Calculations on dithallium tritelluride (Tl2Te3) (C2/c, No. 15) with r²SCAN, harmonic, at constant volume yield a harmonic heat capacity at 298 K by r2SCAN of 123.5 J/(mol K).
Calculations on MoN2 (P-6m2) with r²SCAN, harmonic, at constant volume yield a harmonic heat capacity at 298 K by r2SCAN of 44.4 J/(mol K).
With DFT (PBEsol), we obtain for Ba2MgB2O6 (R-3m) a lowest optical phonon at the zone centre (negative if imaginary) of 59.54 cm⁻¹, a mean linear thermal expansion coefficient at 300 K of 14.17 10⁻⁶/K, a mean Grüneisen parameter at 300 K of 1.605, a heat capacity at constant pressure at 300 K of 195.0 J/(mol K) and an entropy at 298.15 K of 215.9 J/(mol K).
With DFT (r2SCAN), we obtain for In3O3(PO4) (R3m, No. 160) a vibrational entropy (50 K) of 30 J/(mol K), a vibrational entropy (100 K) of 80 J/(mol K), a vibrational entropy (200 K) of 168 J/(mol K), a vibrational entropy (298 K) of 240 J/(mol K), a vibrational entropy (600 K) of 397 J/(mol K) and a vibrational entropy (1000 K) of 527 J/(mol K).
Calculations on Ba3YbRu2O9 (P63/mmc) with DFT (r2SCAN) yield an energy above hull of 0.0 meV/atom, a cohesive energy of 5.55 eV/atom, a states at Fermi level of 0.11 per eV per atom, an unenhanced Sommerfeld coefficient of 3.8 mJ/(mol K²) and a density of 7.16 g/cm³.
With PET-MAD, harmonic, on a structure that the potential relaxed and DFT didn't, we obtain for Zn2GeO3 (P212121, No. 19) a ratio of the lowest phonon gap's upper edge to its lower (1 if there is no gap) by a learned potential of 1.06, a zero-point energy by a learned potential of 59.0 meV per atom and a vibrational entropy at 298 K by a learned potential of 137.4 J/(mol K).
With r²SCAN+rVV10, we obtain for CuIn3P2Te2 (P-4m2, No. 115) a vibrational entropy (50 K) of 52.0 J/(mol K), a vibrational entropy (100 K) of 122.4 J/(mol K), a vibrational entropy (200 K) of 229.6 J/(mol K), a vibrational entropy (298 K) of 301.6 J/(mol K), a vibrational entropy (600 K) of 436.0 J/(mol K) and a vibrational entropy (1000 K) of 537.6 J/(mol K).
Calculations on YRu2Li3 (P6/mmm, No. 191) with PBEsol+DMFT yield an electronic heat capacity coefficient γ of 20.874 mJ/(mol K²).
Calculations on BeGa2O4 (R-3, No. 148) with harmonic phonons in HSE06 (as a correction to r²SCAN's) yield a vibrational entropy at 298 K by HSE06 of 105.7 J/(mol K), a harmonic heat capacity at 298 K by HSE06 of 116.2 J/(mol K), a ratio of the lowest phonon gap's upper edge to its lower (1 if there is no gap) by HSE06 of 1.36, a highest phonon at Γ without the LO shift by HSE06 of 851 cm⁻¹, a most imaginary phonon (negative, or 0 if there is none) by HSE06 of 0 cm⁻¹ and a lowest optical phonon at Γ (negative if imaginary) by HSE06 of 94 cm⁻¹.
With DFT (PBEsol), we obtain for Sc2NiPtSb2 (P-4m2, No. 115) a mean linear thermal expansion coefficient at 300 K of 9.222 10⁻⁶/K, a mean Grüneisen parameter at 300 K of 1.674, a heat capacity at constant pressure at 300 K of 142.56 J/(mol K) and an entropy at 298.15 K of 194.16 J/(mol K).
With DFT (r2SCAN), we obtain for La3InSn4 (Fmm2, No. 42) an energy above hull of 0.0 meV/atom, a cohesive energy of 4.23 eV/atom, a states at Fermi level of 0.17 per eV per atom, an unenhanced Sommerfeld coefficient of 3.20 mJ/(mol K²), a density of 7.04 g/cm³ and a formation energy with spin-orbit coupling of -0.829 eV/atom.
Calculations on GaSnON (Pca21, No. 29) with r²SCAN+rVV10 yield an isochoric heat capacity (50 K) of 16.0 J/(mol K), an isochoric heat capacity (100 K) of 36.4 J/(mol K), an isochoric heat capacity (200 K) of 62.4 J/(mol K), an isochoric heat capacity (298 K) of 77.2 J/(mol K), an isochoric heat capacity (600 K) of 92.8 J/(mol K) and an isochoric heat capacity (1000 K) of 97.2 J/(mol K).